Simulation summary

Q: What does r2SCAN give for Pd1 Pt1 Ti6 (space group Pm-3)?
A: The reflectance at 450 nm is 48 %, the reflectance at 550 nm is 63 %, the reflectance at 633 nm is 67 % and the reflectance at 650 nm is 67 %.

Task: estimate the r2SCAN+U+rVV10 result for Br1 I2 V1 (space group C2/m).
Answer: b-axis electron effective mass 1.6 m₀, electron effective mass m_e* at 3° to [101] 3.1 m₀ and electron effective mass m_e* at 2° to [10−1] 12 m₀

Task: estimate the r2SCAN result for the Ni2 Sb1 Zr1(10-10) surface (space group P6₃/mmc) (terminated by 2 Sb, with Ni₂Zr beneath).
Answer: workfunction 4.77 eV

Q: What does r2SCAN give for Al23 S24 Te12 V1 (space group P1)?
A: The B_0 is 30 GPa.

Task: estimate the r2SCAN with HSE06 band edges result for a silicon atom occupying a phosphorus lattice site in Au3 P7 Sn1 (space group P2₁/m) (Wyck. 4f, x/a = 0.17, y/b = 0.08, z/c = 0.83).
Answer: (0/-) CTL above the VBM 0.02 eV and (0/-) CTL below the CBM 0.46 eV

Q: What does r2SCAN+rVV10 give for Nb2 Si1 Te4 (space group P2₁/c) (temperature: 300)?
A: The largest principal value of the r2SCAN BTE lattice thermal conductivity tensor at room temperature is 18.17 W/m·K, the average lattice thermal conductivity κ_L at room temperature without isotope scattering (Boltzmann transport equation, r2SCAN) is 12.48 W/m·K, the four-phonon scattering rate of heat-carrying phonons normalized to their total rate at room temperature (Boltzmann equation, r2SCAN functional) is 3.0 %, the cutoff MFP giving half of the total lattice thermal conductivity at room temperature by the BTE with the r2SCAN meta-GGA is 110.0 nm, the κ_L along a at room temperature (BTE, r2SCAN) is 18.17 W/m·K and the lattice contribution to the thermal conductivity along b at room temperature (Boltzmann transport, r2SCAN meta-GGA) is 16.85 W/m·K.

Task: estimate the r2SCAN with spin–orbit coupling result for mobile electrons in N3 Sr1 W1 (space group P1) (remark: The undoped crystal's own electrons and holes change the coefficient by 10 μV/K or more up to 10¹⁸ per cm³ at 900 K, and the second set's often at heavier doping and lower temperature too. Those values hang on the gap, and on giving electrons and holes the same relaxation time. r2SCAN usually makes a gap too narrow. HSE06 gives these bands a gap of 1.92 eV).
Answer: S (300 K, doping 1e+18 cm⁻³) -594 uV/K, S (300 K, doping 1e+19 cm⁻³) -397 uV/K, S (300 K, doping 1e+20 cm⁻³) -208 uV/K and S (300 K, doping 1e+21 cm⁻³) -59 uV/K

Task: estimate the r2SCAN result for Ca4 In3 Zn1 (space group P4/mmm).
Answer: hyperbolic bandwidth 0.00 eV and mean imaginary part of the interband dielectric function from 800 to 2500 nm 15